Crystal	Space group	Case	Functional	Remark	Result
Fe2Pd3Pt4	C2/m	-	r2SCAN meta-GGA	-	magnetic moment per atom 0.99 μB per atom
NbRhGe	F-43m	-	HSE06 + spin-orbit coupling	-	intrinsic thermopower at 900 K with a scattering rate proportional to the density of states -716 uV/K
As2Te3 (001) on top of BaZnF4 (110)	-	-	r2SCAN+rVV10	-	work of separation 0.381 J/m²; shortest interatomic distance across the interface 3.02 Å; interfacial dipole shift 0.520 eV
GeNb2O6	Cc	Cl substitutional on O, crystallographic site 4a located at 0.06, 0.08, 0.29	r2SCAN with HSE06 band edges	further charges may be stable	number of unpaired electrons in the +1 charge state 0.00; number of unpaired electrons in the 0 charge state 1
Nb2Ni3Co	R-3m	-	DFT (PBEsol)	-	bulk modulus 241 GPa
P63mc ZnO(10-10) on 6H SiC(0001)B	-	-	r2SCAN+rVV10 with HSE06 band edges	-	barrier height for holes going from ZnO to SiC -2.17 eV; barrier height for electrons going from SiC to ZnO -2.57 eV
Cu-Zn-Al compound Cu6ZnAl2	C2/c	-	r2SCAN meta-GGA	-	average Bader charge of Cu -0.57 e; average Bader charge of Zn 0.20 e; average Bader charge of Al 1.60 e
YRh2Si	P63/mmc	-	r2SCAN meta-GGA	-	elastic shear modulus 78 GPa; Young's modulus E 202 GPa
sodium scandium bismuth oxide NaSc2BiO6	R3	-	LAK	doubtful	hole effective mass (harmonic mean over directions) 4.764 m₀
KSi2P3	C2/c	Al substitutional on Si, on the 8f position with (x, y, z) = (0.25, 0.19, 0.75)	r2SCAN with HSE06 band edges	-	(0/-) charge transition level above the VBM 0.22 eV; (0/-) charge transition level below the CBM 1.46 eV
ordered CdSe0.2S0.8	R3m	Cd vacancy, crystallographic site 3a located at 0, 0, 0	r2SCAN+rVV10 with HSE06 band edges	further charges may be stable	(-/2-) charge transition level above the VBM 1.22 eV; (-/2-) charge transition level below the CBM 0.50 eV
non-crystalline Hf–Si–N–O (18.2 at.% Hf, 18.2 at.% Si, 18.2 at.% N and 45.5 at.% O)	-	La substitutional on Hf	HSE06 hybrid DFT	this method missed its lab check in oxides; a learned potential made the glass; only 2 of 6 sites gave a value	trap level σ over sites (vertical transition -1 → 0, energies from Ev) 0.04 eV
Hf-Zr-Ag-Au compound HfZrAgAu	P4mm	-	r2SCAN meta-GGA	-	interband ε2 at 3 eV 15; interband ε2 at 5 eV 7.9
magnesium cadmium zinc telluride Mg2CdZnTe4	Cm	under uniaxial strain of +1.5% in the [010] direction	TASK	-	theoretical smallest direct gap 2.788 eV
TmCd2	P6/mmm	-	r2SCAN meta-GGA	-	ωp 5.81 eV; vF,rms 7.08 ×10⁵ m/s; figure of merit ρ0λ 11.1 ×10⁻¹⁶ Ω m²; minimum plasma energy ħω_p 5.21 eV; ħω_p (max) 6.86 eV; ρλ product along the best axis 7.84 ×10⁻¹⁶ Ω m²
TaSi2C3	Imm2	-	HSE06 hybrid DFT	without LO-TO splitting	maximum zone-center phonon frequency (no LO-TO splitting) 797 1/cm
GeSiSe3	C2/m	-	r2SCAN and r2SCAN+rVV10	-	electronic dielectric constant 7.35; ε_ionic 2.88; optical index n 2.71; refractive index anisotropy (Δn) 0.343; below-gap reflectance 0.213; clamped-ion polarisability 20.4 Å³ per formula unit
thallium indium selenide TlInSe2	I4/mcm	(110)-oriented surface	HSE06, as a correction to r2SCAN+rVV10	about 1.4 eV more on a face of like energy	surface IP (HSE06) 4.26 eV; E_vac − E_CBM (HSE06, most stable face) 3.33 eV
Co-Ir compound CoIr	C2/m	-	r2SCAN + spin-orbit coupling	-	orbital moment of Co with magnetisation in the [−0.40 0 1] direction 0.097 Bohr magnetons
Nb5O8F7	C2/m	-	r2SCAN+rVV10	-	formation enthalpy -3.13 eV/atom
Cr-Rh-Ga compound CrRh5Ga4	Pmmm	-	r2SCAN meta-GGA	-	44 component of the elastic stiffness tensor in Voigt notation 96.1 GPa; 55 component of the elastic stiffness tensor in Voigt notation 96.9 GPa; 66 component of the elastic stiffness tensor in Voigt notation 98.4 GPa
hafnium rhodium silicide HfRhSi2	Pnma	-	r2SCAN meta-GGA	-	interband ε2 at 0.5 eV 41; interband ε2 at 0.75 eV 30; interband ε2 at 1 eV 21; interband ε2 at 1.25 eV 15; interband ε2 at 1.5 eV 11; interband ε2 at 2 eV 19
C3H9N9O2	P21	-	r2SCAN+rVV10	-	average Bader charge of C 1.21 e; average Bader charge of H 0.37 e; average Bader charge of O -0.60 e; average Bader charge of N -0.64 e
Sc-Ir-Ga compound Sc8IrGa3	P63mc	-	r2SCAN meta-GGA	-	real part of the dielectric function at 633 nm 1.7; imaginary part of the relative permittivity at 633 nm 20
Ti-V compound TiV2	P6/mmm	-	r2SCAN meta-GGA	-	formation enthalpy 0.14 eV/atom
NaPb2Mn2V3O12	I41/acd	temperature: 300	Boltzmann equation in r2SCAN+U	without scattering by spins	r2SCAN+U BTE lattice thermal conductivity κ_lat at 300 K, averaged over x, y and z 0.91 W/m·K; lowest directional κL at 300 K (r2SCAN+U, phonon BTE) 0.90 W/m·K; lattice thermal conductivity anisotropy κ_max/κ_min at 300 K (r2SCAN+U, BTE) 1.04
C4H4CuIN2S	P-1	-	r2SCAN+rVV10	-	11 component of the elastic stiffness tensor in Voigt notation 18.5 GPa; 12 component of the elastic stiffness tensor in Voigt notation 13.9 GPa; 13 component of the elastic stiffness tensor in Voigt notation 11.5 GPa; 22 component of the elastic stiffness tensor in Voigt notation 38.6 GPa; 23 component of the elastic stiffness tensor in Voigt notation 18.4 GPa; 33 component of the elastic stiffness tensor in Voigt notation 32.7 GPa
hexagonal Al4SiC4	-	under biaxial strain of -1.5% in the (0001) plane	PET-OMAD-S (machine-learned potential)	-	lowest ω_opt(Γ) (< 0 if imaginary) 78.96 1/cm
Mg-Ca compound Mg3Ca	Pm-3m	-	HSEsol	-	theoretical bandgap 0.00 eV
La-Pt-Ag-In compound La4PtAg2In	R-3m	-	r2SCAN meta-GGA	-	average Bader charge of La 1.33 e; average Bader charge of Pt -2.01 e; average Bader charge of Ag -1.11 e; average Bader charge of In -1.09 e
cobalt fluoride Co2F5	P-1	-	HSE06 hybrid DFT	-	max abs(m) in Co atomic spheres 3.14 Bohr magnetons; max abs(m) in F atomic spheres 0.12 Bohr magnetons
HfGeSeTe3	Cmc21	P = 6 GPa	HSE06+D3(BJ)	-	theoretical bandgap 0.40 eV